{"formula": "SrAu2CuGe", "sg": "Imm2", "xc": "r²SCAN+SOC", "unit cell volume [Å³]": 207.5, "number of atoms in the cell": 10}
{"formula": "V2Co", "sg": "I4/mcm, tetragonal", "xc": "DFT-r2SCAN", "conventional cell volume [Å³]": 148.7, "number of atoms in the cell": 12}
{"formula": "In2NBi", "sg": "P4/nmm, tetragonal", "xc": "MACE-MPA-0 (machine-learned potential)", "unit cell volume (8 atoms) [Å³]": 180.4, "volume per atom [Å³]": 22.55}
{"formula": "C12H8N2O4", "sg": "P-1, triclinic", "xc": "rVV10", "volume of the conventional unit cell (26 atoms) [Å³]": 241.4}
{"formula": "Hg2ZnTe3", "sg": "I-4m2, tetragonal", "xc": "DFT-r2SCAN", "conventional cell volume (Z = 2) [Å³]": 396.5}
{"formula": "MnZr2Cl6", "sg": "P-3m1, trigonal", "xc": "r²SCAN+U+rVV10", "volume of the unit cell (9 atoms) [Å³]": 195.3, "volume per atom [Å³]": 21.70}
{"formula": "TaVP2", "sg": "Pmm2, orthorhombic", "xc": "DFT-PBE", "unit-cell volume [Å³]": 58.90, "number of atoms in the cell": 4}
{"formula": "Cd2AlBiO6", "sg": "R3, rhombohedral", "xc": "DFT-PBEsol", "unit-cell volume (hexagonal axes) [Å³]": 354.1, "number of formula units Z": 3}
{"formula": "NaAgCa2Br6", "sg": "R3, rhombohedral", "xc": "r²SCAN+rVV10", "volume of the conventional unit cell (hexagonal axes) [Å³]": 890.4, "number of atoms in the cell": 30, "volume per atom [Å³]": 29.68}
{"formula": "Cs2ZnSn3Se8", "sg": "P212121, orthorhombic", "xc": "BEEF-vdW", "unit cell volume (56 atoms) [Å³]": 2074, "volume per atom [Å³]": 37.04}
{"formula": "Sc3MgAg2", "sg": "P4/mmm, tetragonal", "xc": "DFT-PBEsol", "unit cell volume [Å³]": 122.5, "number of formula units Z": 1, "volume per atom [Å³]": 20.42}
{"formula": "Ti2GeO", "sg": "R3m", "xc": "LDA+U", "unit cell volume (hexagonal axes, Z = 3) [Å³]": 152.8, "volume per atom [Å³]": 12.73}
{"formula": "thortveitite-type Mn2P2O7", "xc": "DFT (LDA)", "volume of the conventional unit cell [Å³]": 243.7, "number of formula units Z": 2, "volume per atom [Å³]": 11.08}
{"formula": "N", "sg": "Immm", "xc": "rev-vdW-DF2", "unit cell volume (4 atoms) [Å³]": 82.66}
{"formula": "PdNiGe2", "sg": "Pmn21, orthorhombic", "xc": "optB86b-vdW", "conventional cell volume (8 atoms) [Å³]": 120.6}
{"formula": "BaNi2P2", "sg": "I4/mmm, tetragonal", "xc": "vdW-DF", "cell volume V [Å³]": 193.9, "number of formula units Z": 2}
{"formula": "SiTe", "sg": "Pnma", "xc": "r²SCAN+D4", "unit cell volume (Z = 4) [Å³]": 215.0}
{"formula": "Ag16MgCd7Si8S32", "sg": "Cm, monoclinic", "xc": "r²SCANh", "unit cell volume [Å³]": 2836, "number of formula units Z": 2}
{"formula": "scheelite-type SrMoO4", "xc": "DFT-PBEsol", "volume of the unit cell (24 atoms) [Å³]": 345.9}
{"formula": "CaNi3B2", "sg": "P6/mmm, hexagonal", "xc": "DFT-r2SCAN", "unit cell volume [Å³]": 65.46, "number of atoms in the cell": 6, "volume per atom [Å³]": 10.91}
{"formula": "ordered Cs0.5Rb0.5Cl", "sg": "P-3m1, trigonal", "xc": "DFT (LDA)", "cell volume V [Å³]": 140.2, "number of atoms in the cell": 4}
{"formula": "LiNbOsSi", "sg": "F-43m", "xc": "MS2", "volume of the unit cell (Z = 4) [Å³]": 218.8}
{"formula": "C12H16BrNO3", "sg": "P-1, triclinic", "xc": "r²SCAN+rVV10", "unit-cell volume (Z = 2) [Å³]": 590.7, "volume per atom [Å³]": 8.950}
{"formula": "PdSe2", "sg": "Pa-3, cubic", "xc": "DFT-PBEsol", "unit cell volume [Å³]": 232.9, "number of atoms in the cell": 12}
{"formula": "Ag3BrI2", "sg": "Imm2, orthorhombic", "xc": "DFT-PBEsol", "unit cell volume [Å³]": 383.0, "number of formula units Z": 2}
{"formula": "ZnPbS2", "sg": "R-3m", "xc": "PET-OMat-S (machine-learned potential)", "unit cell volume (hexagonal axes) [Å³]": 257.1, "number of atoms in the cell": 12}
{"formula": "T′-La2PdO4", "xc": "DFT-r2SCAN", "cell volume V (14 atoms) [Å³]": 209.3, "volume per atom [Å³]": 14.95}
{"formula": "TaMo", "sg": "Pm-3m", "xc": "DFT-r2SCAN", "unit-cell volume (Z = 1) [Å³]": 33.30}
{"formula": "Pd3Ni3GeSi2", "sg": "P-6, hexagonal", "xc": "PET-OMat-S (machine-learned potential)", "unit cell volume (Z = 1) [Å³]": 117.6}
{"formula": "HfCuGa", "sg": "P-62m, hexagonal", "xc": "DFT-HSE06", "volume of the conventional unit cell (9 atoms) [Å³]": 144.5}
{"formula": "spinel ZnFe2O4", "sg": "Fd-3m", "xc": "DFT-r2SCAN", "conventional cell volume [Å³]": 597.5, "number of atoms in the cell": 56}
{"formula": "Li2DyNpO6", "sg": "R-3, rhombohedral", "xc": "DFT-r2SCAN", "unit cell volume (hexagonal axes) [Å³]": 374.7, "number of formula units Z": 3}